First-principles data

[DFT (PBEsol)] Ta₂NbMo₃ [R3̄m]: calculated electronic band gap = 0.0 eV
[DFT (r2SCAN)] SrEuCu₂S₂F₂ [P4mm]: EFG tensor eigenvalue Vzz for F = 1.66 ×10²¹ V/m², F quadrupolar asymmetry parameter ηQ = 0.53
[MACE-MPA-0+D3(BJ) (machine-learned potential)] magnesium tantalate [P4₂/mnm], [110] axis strained uniaxially by -0.8%: E_strain = 0.821 meV/atom, σ (uniaxial, tension positive) = -2.863 GPa
[DFT (r2SCAN)] Er2AsO2 [I4/mmm]: enthalpy of formation = -2.8 eV atom⁻¹
[DFT (r2SCAN)] Ag₂HgSnS₂Se₂ [Fmm2]: lowest zone-center optical phonon frequency (negative if imaginary) = 16.09 1/cm
[HISS+SOC] ordered Mg₀.₄Cd₀.₄Zn₀.₂Te [R3m]: calculated smallest direct gap = 1.963 eV
[hybrid DFT (HSE06)] GdDyH2I4 [P-6m2] (remark: 4f levels left out): calculated smallest direct band-gap energy Eg,dir = 3.84 eV
[DFT (r2SCAN)] La₃RhIrPdSn₃ [P6̄]: EFG tensor eigenvalue Vzz for La = 7.81 ×10²¹ V/m², La quadrupolar asymmetry parameter ηQ = 0.97, modulus of the lanthanum nuclear quadrupole coupling e²Qq/h = 38.9 MHz, frequency of the uppermost La NQR line = 7.50 MHz, EFG tensor eigenvalue Vzz for Rh = 1.16 ×10²¹ V/m², Rh quadrupolar asymmetry parameter ηQ = 0.00
[r2SCAN+U] FeV(P2O7)2 [P1]: energy separation to the next valence band of the same spin = 0.08 eV
[r2SCAN+rVV10] Cs3CaSn2Br9 [P-3m1]: electron mass m* in the basal (ab) plane = 0.42 m₀, effective electron mass in the c direction = 0.73 m₀
[DFT (PBEsol)] kesterite-type copper zinc germanium sulfide, (100) plane strained biaxially by +2%: volume per atom = 18 Å³/atom
[r2SCAN+rVV10 with HSE06 band edges] ordered CdTe₀.₂₅Se₀.₇₅ [P4̄3m]: p-type pinning level above the valence band edge = -0.08 eV, n-type Fermi-level limit below the conduction band edge = -0.79 eV
[DFT (r2SCAN)] Fe3Pt [P63/mmc], (10-11) surface: E_vac − EF = 4.3 eV
[hybrid DFT (HSE06)] AcRuIrGe2 [I-4m2]: calculated electronic band gap = 0.0 eV
[r2SCAN with spin–orbit coupling] CrCo₂InC [P4/mmm]: spin magnetization = 0.82 T
[r2SCAN+rVV10] RbPSeS₂ [Immm]: ω_max = 680 1/cm, maximum longitudinal phonon frequency at the Gamma point = 680 1/cm, phonon band center = 206 1/cm, Debye temperature from the mean phonon frequency = 395 K, widest phononic band gap = 99 1/cm, phonon zero-point energy EZP = 38.3 meV/atom
[HSE06+D3(BJ)] EuRuAs [P4/nmm]: volume per atom = 20 Å³/atom
[r2SCAN+rVV10] CdC₂H₃PO₃·H₂O [Pmn2₁]: vibrational Helmholtz energy A_vib at 50 K = 175 meV/atom, vibrational Helmholtz energy A_vib at 100 K = 173 meV/atom, vibrational Helmholtz energy A_vib at 200 K = 165 meV/atom, vibrational Helmholtz energy A_vib at 298 K = 152 meV/atom, vibrational Helmholtz energy A_vib at 600 K = 89 meV/atom, vibrational Helmholtz energy A_vib at 1000 K = -38 meV/atom
[r2SCAN with spin–orbit coupling] Cu₂ZnSnTe₂Se₂ [C2] (remark: The undoped crystal's own electrons and holes change the coefficient by 10 μV/K or more up to 10¹⁹ per cm³ at 300 K, up to 10²⁰ at 600 K and up to 10²⁰ at 900 K, and the second set's often at heavier doping and lower temperature too. Those values, of which some even have their sign reversed, hang on the gap, and on giving electrons and holes the same relaxation time. r2SCAN usually makes a gap too narrow. HSE06 gives these bands a gap of 0.50 eV): relaxation-time-normalized conductivity at 300 K (undoped, third-highest principal value) = 0.48 ×10¹⁸ per Ω m s, relaxation-time-normalized conductivity at 600 K (undoped, third-highest principal value) = 2.0 ×10¹⁸ per Ω m s, relaxation-time-normalized conductivity at 900 K (undoped, third-highest principal value) = 4.3 ×10¹⁸ per Ω m s
[DFT (r2SCAN)] AlP₃N₃HBr₄Cl₆ [P1̄]: r2SCAN band gap without spin-orbit coupling = 3.77 eV
[DFT (r2SCAN)] Li₂Mg₂HfO₅ [C2/m]: volume per atom = 10 Å³/atom
[r2SCAN+rVV10] ordered GaSb₀.₇₅As₀.₂₅(101) surface [I4̄2m], a half layer of Sb termination above Ga, from the bulk band edges: surface ionisation energy = 4.7 eV
[DFT (r2SCAN)] VPtGa [P2₁/m]: total DOS at the Fermi energy calculated with SOC = 0.45 per eV per atom
[r2SCAN+rVV10] CsNaPH [P3m1]: square root of the c-axis mean-square displacement (MSD) of H at 298 K = 0.192 Å, root-mean-square displacement of hydrogen perpendicular to the c axis at 298 K = 0.266 Å